Computed values

Cu2BiScSe4 [Fmm2] | HSE06 hybrid DFT | volume of the conventional unit cell (Z = 4): 843.0 Å³
GaInO$_3$ [#161] | PET-OMAD-S+D3(BJ) (machine-learned potential) | volume of the conventional unit cell (hexagonal axes): 326.1 Å³ | number of atoms in the cell: 30 | volume per atom: 10.87 Å³
TlInZnSiTe$_4$ [#23] | HSE06 hybrid DFT | volume of the conventional unit cell: 494.7 Å³ | number of formula units Z: 2
ScAlV$_2$O$_8$ [#119] | r2SCAN meta-GGA | volume of the conventional unit cell (24 atoms): 263.5 Å³
Nb (niobium) [#229] | rSCAN | volume of the conventional unit cell: 36.46 Å³ | number of atoms in the cell: 2 | volume per atom: 18.23 Å³
YScN$_2$ [#12] | DFT-LDA | volume of the conventional unit cell: 299.7 Å³ | number of atoms in the cell: 24 | volume per atom: 12.49 Å³
GaAlN2 [R3m] | HSE06 hybrid DFT | volume of the conventional unit cell (hexagonal axes): 261.4 Å³ | number of formula units Z: 6
AgAl$_3$ [#187] | DFT (PBEsol) | volume of the conventional unit cell (Z = 1): 65.30 Å³
MgTiN2 [Fd-3m] | HSE06 hybrid DFT | volume of the conventional unit cell: 618.9 Å³ | number of atoms in the cell: 64
BaMg2P2O8 [P-3] | r2SCAN meta-GGA | volume of the conventional unit cell (Z = 1): 198.1 Å³
zinc blende aluminum arsenide [#216] | optB88-vdW | volume of the conventional unit cell (Z = 4): 186.4 Å³ | volume per atom: 23.30 Å³
Cd$_3$Se$_2$Te [#156] | DFT (PBEsol) | volume of the conventional unit cell (6 atoms): 181.2 Å³ | volume per atom: 30.20 Å³
AgCo$_7$ [#187] | HSE06 hybrid DFT (remark: doubtful: the cell isn't fully relaxed) | volume of the conventional unit cell: 105.1 Å³ | number of atoms in the cell: 8 | volume per atom: 13.13 Å³
TlScSe4 [P4/nbm] | r2SCAN+rVV10 | volume of the conventional unit cell (12 atoms): 296.8 Å³
Be$_2$As$_2$O$_7$ [#148] | r2SCAN+rVV10 | volume of the conventional unit cell (hexagonal axes, 33 atoms): 465.0 Å³ | volume per atom: 14.09 Å³
rock-salt SnSe [Fm-3m] | r2SCAN meta-GGA | volume of the conventional unit cell: 218.1 Å³ | number of atoms in the cell: 8
ScAlPAs [#31] | DFT (PBEsol) | volume of the conventional unit cell (Z = 2): 177.6 Å³
BaSrO$_2$ [#123] | AM05 | volume of the conventional unit cell: 76.83 Å³ | number of formula units Z: 1
SrY2Ag3 [P4/mmm] | r2SCAN meta-GGA | volume of the conventional unit cell: 153.2 Å³ | number of atoms in the cell: 6
Mn5Fe [P4/mmm] | r2SCAN meta-GGA | volume of the conventional unit cell (6 atoms): 83.28 Å³ | volume per atom: 13.88 Å³
CdZn$_6$Se$_7$ [#160] | DFT (PBEsol) | volume of the conventional unit cell (hexagonal axes): 971.1 Å³ | number of atoms in the cell: 42 | volume per atom: 23.12 Å³
NbV3O10 [Pm] | SCAN+rVV10 | volume of the conventional unit cell: 161.5 Å³ | number of atoms in the cell: 14 | volume per atom: 11.54 Å³
InAl3SbAs3 [P3m1] | DFT (PBEsol) | volume of the conventional unit cell: 205.2 Å³ | number of atoms in the cell: 8
Ca2H2Br [P-3m1] | DFT-LDA | volume of the conventional unit cell (5 atoms): 85.05 Å³
PtRu$_2$NiGe$_4$ [#6] | DFT (PBEsol) | volume of the conventional unit cell (8 atoms): 117.3 Å³
Ge2BiSbTe5 [R3m] | rev-vdW-DF2 | volume of the conventional unit cell (hexagonal axes): 844.2 Å³ | number of atoms in the cell: 27
MgFeSe$_2$ [#8] | PET-OMat-S (machine-learned potential) | volume of the conventional unit cell (24 atoms): 601.8 Å³
YBeBO4 [I-4] | r2SCAN meta-GGA | volume of the conventional unit cell (14 atoms): 133.8 Å³
In$_2$AlPSb$_2$ [#119] | PET-OMat-S (machine-learned potential) | volume of the conventional unit cell: 370.5 Å³ | number of atoms in the cell: 12 | volume per atom: 30.88 Å³
Cs$_2$LaBiS$_4$ [#166] | r2SCAN+rVV10 | volume of the conventional unit cell (hexagonal axes, 24 atoms): 750.0 Å³
tiemannite (mercury selenide) | DFT (PBE) | volume of the conventional unit cell: 246.6 Å³ | number of formula units Z: 4
Pb4CdTe5 [I4/m] | HSE06 hybrid DFT | volume of the conventional unit cell: 665.9 Å³ | number of atoms in the cell: 20 | volume per atom: 33.29 Å³